Calculated properties

compound, symmetry, system, theory, remark, barrier to splitting gaseous CH4 in r2SCAN [eV], barrier to splitting adsorbed CH4 in r2SCAN [eV], transition-state energy for splitting CH4 in r2SCAN [eV], energy of CH4's fragments side by side in r2SCAN [eV]
Ti5Re3Ru, P3m1, (0001) surface, DFT-r2SCAN, "on the second side of (0001), C next to Ti, H to Re and Ti", 0.42, 0.66, 0.42, -0.29